Simulation summary

When Co5Pt (C2/m, No. 12) is calculated with r²SCAN, the unit-cell volume is 140.8 Å³ and the number of atoms in the cell is 12. When Hg7Se6Te (R3m, No. 160) is calculated with Stillinger-Weber (force field), the unit-cell volume (hexagonal axes, 42 atoms) is 1213 Å³. We ran PBEsol on W2MoC3 (P-6m2, No. 187) and found that its unit-cell volume (Z = 1) is 61.46 Å³. When CaZnSe2 (Cmmm, No. 65) is calculated with HSE06, the unit-cell volume (16 atoms) is 488.0 Å³. We ran r²SCAN on CsY4BiTe4 (R-3m, No. 166) and found that its unit-cell volume (hexagonal axes, Z = 3) is 1010 Å³. We ran r²SCAN on ScSbO4 (Cmmm) and found that its unit-cell volume is 142.3 Å³ and its number of atoms in the cell is 12. When ZrSnSe4 (P2/m) is calculated with LDA, the unit-cell volume (Z = 1) is 149.1 Å³. We ran PET-MAD-S 1.6 (machine-learned potential) on zinc-blende AlP (F-43m, No. 216) and found that its unit-cell volume (Z = 4) is 164.2 Å³. We ran r²SCAN on Sr2Sc2O5 (C2/m, No. 12) and found that its unit-cell volume (Z = 2) is 265.3 Å³. We ran r²SCAN on Ag2Al (P21/m, No. 11) and found that its unit-cell volume (6 atoms) is 99.39 Å³. We ran r²SCAN on FeIrSbO6 (P-421m, No. 113) and found that its unit-cell volume (18 atoms) is 196.7 Å³. When RbNiBr3 (P63/mmc, No. 194) is calculated with PBEsol (remark: not the ground state), the unit-cell volume is 278.6 Å³ and the number of atoms in the cell is 10.